| Compound | Space group | Method | Result |
|---|---|---|---|
| TaNbMoP3 | R3 | DFT (r2SCAN) | volume of the conventional unit cell (hexagonal axes, Z = 3) 277.1 Å³ |
| NaCa14Ru(O2)16 | Imm2 | DFT (r2SCAN) | volume of the conventional unit cell (Z = 2) 1161 Å³ |
| rhombohedral SbGaAs2 | R3m, No. 160 | DFT (LDA) | volume of the conventional unit cell (hexagonal axes) 325.4 Å³; number of atoms in the cell 12; volume per atom 27.12 Å³ |
| rhombohedral Al2TeSe | R3m, No. 160 | PBE+D3(BJ) | volume of the conventional unit cell (hexagonal axes) 655.5 Å³; number of formula units Z 6 |
| alpha-SnS | Pnma, No. 62 | rev-vdW-DF2 | volume of the conventional unit cell 196.4 Å³; number of formula units Z 4 |
| tetragonal In3Al2Sb5 | I-4m2, No. 119 | LAK | volume of the conventional unit cell 692.9 Å³; number of formula units Z 2; volume per atom 34.64 Å³ |
| tetragonal InTaO4 | I41md, No. 109 | DFT (PBEsol) | volume of the conventional unit cell 295.1 Å³; number of formula units Z 4 |
| monoclinic Y8P4Se3 | C2/m, No. 12 | DFT (r2SCAN) | volume of the conventional unit cell (30 atoms) 734.4 Å³ |
| Co2SbTe | P-6m2 | DFT (r2SCAN) | volume of the conventional unit cell (4 atoms) 73.08 Å³ |
| W4S5Se3 | P3m1 | GFN1-xTB (tight binding) | volume of the conventional unit cell 212.3 Å³; number of formula units Z 1 |
| tetragonal HfTa2W4 | I4/mmm, No. 139 | DFT (r2SCAN) | volume of the conventional unit cell 239.0 Å³; number of atoms in the cell 14 |
| SnGeTe2 | P4/mmm | DFT (r2SCAN) | volume of the conventional unit cell 117.9 Å³; number of atoms in the cell 4; volume per atom 29.46 Å³ |